{"compound": "CaAu6In", "space_group": "Amm2", "method": "DFT-r2SCAN", "closest Au–Au contact distance [Å]": 2.87, "closest Au–In contact distance [Å]": 2.90, "closest Ca–Au contact distance [Å]": 2.92}
{"compound": "PdPtAl", "space_group": "Pnma", "method": "DFT-r2SCAN", "closest Pt–Al contact distance [Å]": 2.54, "closest Pd–Al contact distance [Å]": 2.57}
{"compound": "YScP2", "space_group": "P4/mmm", "method": "DFT-r2SCAN", "closest Sc–P contact distance [Å]": 2.76, "closest Y–P contact distance [Å]": 2.76}
{"compound": "LaZnInS3", "space_group": "Pnma", "method": "DFT-r2SCAN", "closest Zn–S contact distance [Å]": 2.31, "closest La–S contact distance [Å]": 2.90, "closest In–S contact distance [Å]": 2.95}
{"compound": "Y4Bi2PTe", "space_group": "P2/m", "method": "r2SCAN+rVV10", "closest Y–P contact distance [Å]": 2.89, "closest Y–Bi contact distance [Å]": 3.04, "closest Y–Te contact distance [Å]": 3.07}
{"compound": "Sc3RhPd2Ga3", "space_group": "P-62m", "method": "DFT-r2SCAN", "closest Rh–Ga contact distance [Å]": 2.60, "closest Pd–Ga contact distance [Å]": 2.67, "closest Sc–Pd contact distance [Å]": 2.80}
{"compound": "SrYbF5", "space_group": "C2/c", "method": "DFT-r2SCAN", "closest Yb–F contact distance [Å]": 2.21, "closest Sr–F contact distance [Å]": 2.53}
{"compound": "La3NiCu", "space_group": "C2/m", "method": "DFT-r2SCAN", "closest Cu–Cu contact distance [Å]": 2.52, "closest Ni–Ni contact distance [Å]": 2.58, "closest La–Ni contact distance [Å]": 2.78}
{"compound": "cubic perovskite rubidium magnesium fluoride", "method": "DFT-r2SCAN", "closest Mg–F contact distance [Å]": 2.03, "closest Rb–F contact distance [Å]": 2.87}
{"compound": "Y2Co3NiP4", "space_group": "P-4m2", "method": "DFT-r2SCAN", "closest Co–P contact distance [Å]": 2.20, "closest Ni–P contact distance [Å]": 2.32, "closest Y–P contact distance [Å]": 2.95}
{"compound": "PaPt3", "space_group": "P63/mmc", "method": "DFT-r2SCAN", "closest Pt–Pt contact distance [Å]": 2.83, "closest Pa–Pt contact distance [Å]": 2.86}
{"compound": "calcium ferrite (CaFe2O4)", "space_group": "Pnma", "method": "r2SCAN+U", "closest Fe–O contact distance [Å]": 2.00, "closest Ca–O contact distance [Å]": 2.35}
{"compound": "LaYAuZn", "space_group": "P4mm", "method": "DFT-r2SCAN", "closest Y–Au contact distance [Å]": 3.04, "closest Y–Zn contact distance [Å]": 3.07, "closest La–Zn contact distance [Å]": 3.28}
{"compound": "YPdIn", "space_group": "Pnma", "method": "DFT-r2SCAN", "closest Pd–In contact distance [Å]": 2.74, "closest Y–Pd contact distance [Å]": 2.91}
{"compound": "ErAgSn", "space_group": "P63mc", "method": "DFT-r2SCAN", "closest Ag–Sn contact distance [Å]": 2.79, "closest Er–Ag contact distance [Å]": 3.01}
{"compound": "Hf2ZrSnN", "space_group": "Cmcm", "method": "DFT-r2SCAN", "closest Hf–N contact distance [Å]": 2.25, "closest Zr–N contact distance [Å]": 2.30, "closest Hf–Sn contact distance [Å]": 2.95}